Calculated properties

K5CrCl8 (Cmmm) / r2SCAN+U+rVV10 / me*[010]: 39 mₑ / me* along a: 39 mₑ
Cs2MgZnCl6 (R-3m) / r2SCAN+rVV10 / ab-plane effective electron mass: 0.42 mₑ / me* along c: 1.7 mₑ